DFT results

Calculations on hexagonal diamond Si (P63/mmc) with DFT (LDA) yield a cell volume V of 78.22 Å³ and a number of atoms in the cell of 4. Calculations on Ac2GaN3 (C2/c, No. 15) with r2SCAN+rVV10 yield a cell volume V of 807.4 Å³ and a number of formula units Z of 8.